CdSiN2 [R3m]
functional: PET-OMat-S (machine-learned potential)
unit cell volume (hexagonal axes): 150.2 Å³
number of formula units Z: 3

Sn2MnO4 [P42/mbc]
functional: HSE
remark: not the ground state
conventional cell volume (Z = 4): 407.3 Å³
volume per atom: 14.54 Å³

InGa2As3 [Imm2]
functional: GGA-PBEsol
unit-cell volume (12 atoms): 293.0 Å³
volume per atom: 24.41 Å³

gallium orthotantalate [F-43m]
functional: r²SCAN
volume of the unit cell (Z = 4): 598.9 Å³

MoNiSi [F-43m]
functional: GGA-PBE
cell volume V: 175.9 Å³
number of atoms in the cell: 12

La2MnZn3Ge4 [P-4m2]
functional: r²SCAN
volume of the conventional unit cell: 198.6 Å³
number of atoms in the cell: 10

LaScNb2O8 [I-4]
functional: r²SCAN
unit-cell volume: 300.2 Å³
number of formula units Z: 2

Fe2PtPd [P4/mmm]
functional: SevenNet-0 (machine-learned potential)
volume of the conventional unit cell: 55.58 Å³
number of formula units Z: 1

AuInSn [F-43m]
functional: r²SCAN
unit cell volume (12 atoms): 293.0 Å³
volume per atom: 24.42 Å³

Mn4Ni7Zn [P4/mmm]
functional: r²SCAN
volume of the unit cell: 277.7 Å³
number of atoms in the cell: 24

BaAg2Ge2 [I4/mmm]
functional: r²SCAN+rVV10
unit cell volume (Z = 2): 225.8 Å³
volume per atom: 22.58 Å³

Sr2CdPd4Sb3 [P-4m2]
functional: GGA-PBEsol
unit-cell volume: 225.0 Å³
number of atoms in the cell: 10

Zn2Ga7As9 [Imm2]
functional: r²SCAN
unit cell volume: 813.2 Å³
number of atoms in the cell: 36

WBr2F [C2/m]
functional: r²SCAN+rVV10
volume of the unit cell: 365.1 Å³
number of atoms in the cell: 16

PdAgSn4 [P4/mmm]
functional: MACE-MPA-0 (machine-learned potential)
cell volume (Z = 1): 150.5 Å³
volume per atom: 25.09 Å³

zinc blende boron nitride
functional: PBE0
cell volume: 46.56 Å³
number of formula units Z: 4

Zr2Co2BiSb [P-4m2]
functional: PET-OMat-S (machine-learned potential)
cell volume: 117.1 Å³
number of formula units Z: 1

BaRhIn [Pnma]
functional: r²SCAN
cell volume V: 309.7 Å³
number of formula units Z: 4

ScPb2PS6 [Fm-3m]
functional: GGA-PBEsol
cell volume V: 819.2 Å³
number of formula units Z: 4

Na2ThSb2 [P-3m1]
functional: PBEsol+SOC
cell volume V (5 atoms): 154.5 Å³

MnSnVCl6 [P-31c]
functional: r²SCAN+U+rVV10
volume of the conventional unit cell: 440.5 Å³
number of atoms in the cell: 18
volume per atom: 24.47 Å³

AgSn3 [P-3m1]
functional: GGA-PBEsol
cell volume V: 95.66 Å³
number of formula units Z: 1

Zr5C4 [R-3m]
functional: GGA-PBEsol
unit cell volume (hexagonal axes): 382.1 Å³
number of atoms in the cell: 27

Cs4HfS4 [I-42m]
functional: r²SCAN+rVV10
unit-cell volume (Z = 2): 680.0 Å³

TiMoSi [P3m1]
functional: TPSS
cell volume (3 atoms): 47.18 Å³

molybdenum
functional: r²SCAN
volume of the unit cell (2 atoms): 31.25 Å³

Ti3Ni4Sb4 [I-42m]
functional: GGA-PBE
volume of the conventional unit cell: 410.7 Å³
number of atoms in the cell: 22

triclinic disilver dimolybdate
functional: GGA-PBEsol
unit-cell volume: 294.3 Å³
number of formula units Z: 2

Y3SbTe2 [Immm]
functional: r²SCAN+D3(BJ)
cell volume (Z = 2): 348.4 Å³

HfTiIr2Pt4 [I4/mmm]
functional: GGA-PBEsol
unit-cell volume: 240.5 Å³
number of formula units Z: 2

TmNi3Ga2 [P6/mmm]
functional: r²SCAN
conventional cell volume (18 atoms): 258.7 Å³

cubic calcium metastannate
functional: WC
cell volume: 64.71 Å³
number of formula units Z: 1